BiNiRhSbSr (space group No. 129), 1/1 superlattice | DFT-PBEsol | energy of formation: -0.54 eV per atom